With DFT (r2SCAN), we obtain for CsGaO2 (space group C2/c, no. 15) a volume of the unit cell of 345.1 Å³ and a number of formula units Z of 4.
With DFT (r2SCAN), we obtain for Cs2AgScCl6 (space group Fm-3m) a volume of the unit cell (40 atoms) of 1146 Å³ and a volume per atom of 28.64 Å³.
With SevenNet-0 (machine-learned potential), we obtain for Ti3GeO (space group Pm-3m) a volume of the unit cell (Z = 1) of 66.46 Å³ and a volume per atom of 13.29 Å³.
Calculations on rock salt strontium oxide (space group Fm-3m, no. 225) with rigid-ion Morse (force field) yield a volume of the unit cell of 136.2 Å³, a number of atoms in the cell of 8 and a volume per atom of 17.03 Å³.
Calculations on CoZnO2 (space group P3m1) with DFT (LDA) (remark: not the ground state) yield a volume of the unit cell (Z = 1) of 43.93 Å³.
Calculations on NbNi2Si3 (space group Cm, no. 8) with hybrid DFT (HSE06) yield a volume of the unit cell (12 atoms) of 167.1 Å³.
Calculations on ZnGaSnAs3 (space group Cm) with r²SCAN+rVV10 yield a volume of the unit cell (12 atoms) of 289.7 Å³ and a volume per atom of 24.14 Å³.
With DFT-PBE, we obtain for IrNi3GeSi3 (space group Pm, no. 6) a volume of the unit cell of 105.9 Å³ and a number of atoms in the cell of 8.
Calculations on Rb3SmSb2 (space group Cmce) with r²SCAN+rVV10 yield a volume of the unit cell (Z = 8) of 2164 Å³.
With DFT (LDA), we obtain for BiSbTe3 (space group R3m) a volume of the unit cell (hexagonal axes) of 478.3 Å³ and a number of formula units Z of 3.
Calculations on CoFe (space group Cmmm, no. 65) with DFT-PBEsol yield a volume of the unit cell of 44.06 Å³ and a number of formula units Z of 2.
With CHGNet 0.3.0 (machine-learned potential), we obtain for Ba2Bi (space group I4/mmm, no. 139) a volume of the unit cell of 570.9 Å³, a number of atoms in the cell of 12 and a volume per atom of 47.57 Å³.
With vdW-DF2, we obtain for PtCuAl2 (space group I4/mmm, no. 139) a volume of the unit cell of 119.5 Å³ and a number of atoms in the cell of 8.
With r²SCAN+U, we obtain for Mn2Ti3SnO12 (space group P-42_1m, no. 113) a volume of the unit cell of 371.9 Å³, a number of formula units Z of 2 and a volume per atom of 10.33 Å³.
Calculations on SrMnP (space group P4/nmm) with hybrid DFT (HSE06) (remark: doubtful) yield a volume of the unit cell of 155.2 Å³, a number of formula units Z of 2 and a volume per atom of 25.86 Å³.
Calculations on Hf4NbMoC6 (space group C2/m, no. 12) with DFT-PBEsol yield a volume of the unit cell (24 atoms) of 278.5 Å³.